Calculated properties

## MoCo3 [R-3m, rhombohedral], using the TaCo3 cell parameters
PBEsol+DMFT results
electronic specific heat coefficient: 19.680 mJ/(mol K²)

## Co2PtNi3 [P3m1, trigonal]
PBEsol+DMFT results
electronic specific heat coefficient: 115.26 mJ/(mol K²)

## PdNi4 [C2/m, monoclinic], (100) surface, 7.2 Å thin film
PBEsol+DMFT results
electronic specific heat coefficient: 163.00 mJ/(mol K²)

## MoPtSe2Te2 [P-3m1, trigonal]
PBEsol+DMFT results
electronic specific heat coefficient: 3.144 mJ/(mol K²)

## FeAuBi4 [P2/m, monoclinic], using the FeAuSb4 cell parameters
PBEsol+DMFT results
electronic specific heat coefficient: 8.790 mJ/(mol K²)

## TiNb2Si3Ge3 [C2, monoclinic]
PBEsol+DMFT results
electronic specific heat coefficient: 5.724 mJ/(mol K²)

## MoNi7 [Fm-3m, cubic], biaxially strained by -3% in the (001) plane
PBEsol+DMFT results
electronic specific heat coefficient: 30.136 mJ/(mol K²)

## Ta7Pd [Pm-3, cubic]
PBEsol+DMFT results
electronic specific heat coefficient: 27.968 mJ/(mol K²)

## SrCuFeB2 [I-4m2, tetragonal]
PBEsol+DMFT results
electronic specific heat coefficient: 11.140 mJ/(mol K²)

## MgNi2In [P4/mmm, tetragonal]
PBEsol+DMFT results
electronic specific heat coefficient: 6.328 mJ/(mol K²)

## ScRuP [P-62m, hexagonal]
PBEsol+DMFT results
electronic specific heat coefficient: 2.340 mJ/(mol K²)

## HfCoNiSi2 [I-4m2, tetragonal]
PBEsol+DMFT results
electronic specific heat coefficient: 15.335 mJ/(mol K²)

## Ti2CoAl2 [I4mm, tetragonal]
PBEsol+DMFT results
electronic specific heat coefficient: 11.360 mJ/(mol K²)

## Pd2Co3Pt2Ni [I-4m2]
PBEsol+DMFT results
electronic specific heat coefficient: 222.64 mJ/(mol K²)

## TiGa4 [Im-3m, cubic]
PBEsol+DMFT results
electronic specific heat coefficient: 15.375 mJ/(mol K²)

## Cr4Cu2CN [Pmm2, orthorhombic]
PBEsol+DMFT results
electronic specific heat coefficient: 23.008 mJ/(mol K²)

## TiTe3 [P2_1/m, monoclinic]
PBEsol+DMFT results
electronic specific heat coefficient: 3.936 mJ/(mol K²)

## Nb4Sn3 [I4/mmm, tetragonal]
PBEsol+DMFT results
electronic specific heat coefficient: 17.577 mJ/(mol K²)

## CoPtNi2 [F222, orthorhombic]
PBEsol+DMFT results
electronic specific heat coefficient: 88.72 mJ/(mol K²)

## CrMoAs2 [Pmc2_1, orthorhombic]
PBEsol+DMFT results
electronic specific heat coefficient: 15.720 mJ/(mol K²)

## Sc2TaCo [Imm2, orthorhombic], biaxially strained by +1% in the (010) plane
PBEsol+DMFT results
electronic specific heat coefficient: 9.224 mJ/(mol K²)

## Ti2TaAl3 [P2/m, monoclinic]
PBEsol+DMFT results
electronic specific heat coefficient: 10.842 mJ/(mol K²)

## W2HfMoS8 [P3m1]
PBEsol+DMFT results
electronic specific heat coefficient: 2.42 mJ/(mol K²)

## RhNi3Cu4 [I4/mmm, tetragonal], P = 10 GPa
PBEsol+DMFT results
electronic specific heat coefficient: 64.400 mJ/(mol K²)